r²SCAN gives K2(NO3)(N3) [Amm2, no. 38] a magnetization M of 0.0 μB per atom. PBE gives NbC2 [P6/mmm, no. 191] a magnetization M of 0.0 μB per atom. r²SCAN predicts that Tl5Mo6Te8 [Pm, no. 6] has a magnetization M of 0.0 μB per atom. r²SCAN gives Cs3RbTe2 [Pmc21] a magnetization M of 0.0 μB per atom. r²SCAN gives NbMo2Ge [P4_2/mmc, no. 131] a magnetization M of 0.0 μB per atom. r²SCAN predicts that CdZnB4S8 [P-4] has a magnetization M of 0.0 μB per atom. WC predicts that CoCuAl2 [R3m, no. 160] has a magnetization M of 0.3 μB per atom. r²SCAN predicts that FeGa2 [Fddd, no. 70] has a magnetization M of 0.0 μB per atom. r2SCAN+rVV10 predicts that LiTl3Cl6 [R-3, no. 148] has a magnetization M of 0.0 μB per atom. PBE gives TiWP2 [Imm2, no. 44] a magnetization M of 0.0 μB per atom. r²SCAN gives La2MoO6 [R-3, no. 148] a magnetization M of 0.0 μB per atom. r2SCAN+rVV10 gives Fr2SiCl6 [Fm-3m] a magnetization M of 0.0 μB per atom. r2SCAN+D3 gives BeC2H6 [Ibam, no. 72] a magnetization M of 0.0 μB per atom. r²SCAN gives HfRh2Be [Fm-3m, no. 225] a magnetization M of 0.0 μB per atom. r²SCAN predicts that KPHF5 [P4/nmm, no. 129] has a magnetization M of 0.0 μB per atom. r²SCAN predicts that TlBa2TaO6 [Fm-3m, no. 225] has a magnetization M of 0.0 μB per atom.